Calculated properties

* GdSbTe3 (Pnma): r2SCAN+rVV10 formation enthalpy -0.8 eV atom⁻¹
* ordered SnS$_{1.75}$Te$_{0.25}$ (#156): LDA (remark: doubtful: it includes the strain energy of another functional's geometry) formation enthalpy -0.2 eV atom⁻¹
* Sr$_2$MnCu$_3$Ge$_4$ (#115): r2SCAN formation enthalpy -0.4 eV atom⁻¹
* Hf$_2$V$_3$Os (#166): SCAN formation enthalpy -0.4 eV atom⁻¹
* Sc2Au2CdCu (I4/mmm): HSE06 formation enthalpy -0.6 eV atom⁻¹
* PmF$_3$ (promethium(III) fluoride) (#139): r2SCAN formation enthalpy -4.3 eV atom⁻¹
* Cs$_4$CuGaTe$_4$ (#50): r2SCAN+rVV10 formation enthalpy -1.0 eV atom⁻¹
* Li4OsH6 (R-3c): r2SCAN formation enthalpy -0.5 eV atom⁻¹
* monoclinic praseodymium niobate: HSE06 formation enthalpy -3.2 eV atom⁻¹
* Ba$_3$SnTa$_2$O$_9$ (#164): r2SCAN formation enthalpy -2.9 eV atom⁻¹
* LaCuSi (#187): r2SCAN formation enthalpy -0.7 eV atom⁻¹
* LiBePO4 (I-4): r2SCAN formation enthalpy -2.7 eV atom⁻¹
* Al$_3$PN$_2$ (#156): PET-OMAD-S (machine-learned potential) formation enthalpy -0.9 eV atom⁻¹
* KAgC$_2$ (#123): r2SCAN+SOC formation enthalpy 0.3 eV atom⁻¹
* C$_{15}$H$_{17}$IO$_3$ (#2): r2SCAN+rVV10 formation enthalpy -0.1 eV atom⁻¹
* SrMg$_2$P$_2$ (#164): r2SCAN formation enthalpy -1.2 eV atom⁻¹
* KGeWO5 (C2/c): r2SCAN+U formation enthalpy -2.1 eV atom⁻¹
* AlNb$_4$V$_3$O$_{16}$ (#25): r2SCAN+U formation enthalpy -2.9 eV atom⁻¹
* Sr2Ge (Fm-3m): HSE06 formation enthalpy -0.6 eV atom⁻¹
* Ba$_2$TlSbO$_6$ (#87): PBEsol formation enthalpy -2.0 eV atom⁻¹
* CsNiPdF$_5$ (#74): r2SCAN+U formation enthalpy -2.2 eV atom⁻¹
* Y$_2$B$_3$C$_2$ (#65): LDA formation enthalpy -0.6 eV atom⁻¹
* Pb$_7$V$_4$O$_8$F$_{18}$ (#14): r2SCAN formation enthalpy -2.6 eV atom⁻¹
* C$_{14}$H$_{10}$P$_4$ (#2): r2SCAN+D4 (remark: doubtful: it includes the strain energy of another functional's geometry) formation enthalpy 0.1 eV atom⁻¹
* InAtBr$_2$ (#12): r2SCAN+rVV10 formation enthalpy -0.8 eV atom⁻¹
* PbZn$_3$O$_4$ (#115): RPA@r2SCAN formation enthalpy -1.5 eV atom⁻¹
* YAu6Zn6 (P6/mmm): r2SCAN formation enthalpy -0.4 eV atom⁻¹
* Zr2CuAl8 (P4/mmm): r2SCAN formation enthalpy -0.4 eV atom⁻¹
* RbAg$_3$TeSe (#12): r2SCAN+rVV10 formation enthalpy -0.5 eV atom⁻¹
* Zn$_2$P$_2$S$_6$ (zinc phosphorus trisulfide) (#12): optB88-vdW formation enthalpy -0.5 eV atom⁻¹
* ZrPtIn (#194): r2SCAN formation enthalpy -0.9 eV atom⁻¹
* BaRh$_2$GeAs (#107): r2SCAN formation enthalpy -0.9 eV atom⁻¹